hexagonal Sr2Sn3O8 in P6_3mc, No. 186, T = 600 K by r2SCAN → frequency at 50% cumulative lattice thermal conductivity for 100 nm grains 57 cm-1, frequency at 90% cumulative lattice thermal conductivity for 100 nm grains 232 cm-1
tetragonal Sr2NiRhO6 in I4/m, No. 87, T = 300 K by r2SCAN+U → frequency at 50% cumulative lattice thermal conductivity for 100 nm grains 98 cm-1, frequency at 90% cumulative lattice thermal conductivity for 100 nm grains 379 cm-1
RbAu3S2 in P-3m1, at 300 K by r2SCAN+rVV10 → frequency at 50% cumulative lattice thermal conductivity for 100 nm grains 24 cm-1, frequency at 90% cumulative lattice thermal conductivity for 100 nm grains 69 cm-1
orthorhombic CaMgSnO4 in Imma, No. 74, T = 300 K by r2SCAN → frequency at 50% cumulative lattice thermal conductivity for 100 nm grains 87 cm-1, frequency at 90% cumulative lattice thermal conductivity for 100 nm grains 242 cm-1
orthorhombic BaSn2O3 in Cmcm, No. 63, T = 300 K by r2SCAN → frequency at 50% cumulative lattice thermal conductivity for 100 nm grains 55 cm-1, frequency at 90% cumulative lattice thermal conductivity for 100 nm grains 438 cm-1
tetragonal Fe3B in I-4, at 300 K by r2SCAN → frequency at 50% cumulative lattice thermal conductivity for 100 nm grains 111 cm-1, frequency at 90% cumulative lattice thermal conductivity for 100 nm grains 221 cm-1
rhombohedral SrMgSe2 in R-3m, No. 166, T = 600 K by r2SCAN+rVV10 → frequency at 50% cumulative lattice thermal conductivity for 100 nm grains 81 cm-1, frequency at 90% cumulative lattice thermal conductivity for 100 nm grains 144 cm-1
tetragonal Ba2Ca2BiPO in I4mm, No. 107, T = 600 K by r2SCAN+rVV10 → frequency at 50% cumulative lattice thermal conductivity for 100 nm grains 50 cm-1, frequency at 90% cumulative lattice thermal conductivity for 100 nm grains 219 cm-1
CdGe2O5 in P-1, at 600 K by r2SCAN → frequency at 50% cumulative lattice thermal conductivity for 100 nm grains 87 cm-1, frequency at 90% cumulative lattice thermal conductivity for 100 nm grains 385 cm-1
trigonal Nb3SeBr7 in P3m1, No. 156, T = 600 K by r2SCAN+rVV10 → frequency at 50% cumulative lattice thermal conductivity for 100 nm grains 43 cm-1, frequency at 90% cumulative lattice thermal conductivity for 100 nm grains 85 cm-1
tetragonal MgTaMoO6 in P4_2nm, No. 102, T = 300 K by r2SCAN+U → frequency at 50% cumulative lattice thermal conductivity for 100 nm grains 90 cm-1, frequency at 90% cumulative lattice thermal conductivity for 100 nm grains 276 cm-1
trigonal Ba3NiTa2O9 in P-3m1, No. 164, T = 600 K by r2SCAN+U → frequency at 50% cumulative lattice thermal conductivity for 100 nm grains 85 cm-1, frequency at 90% cumulative lattice thermal conductivity for 100 nm grains 343 cm-1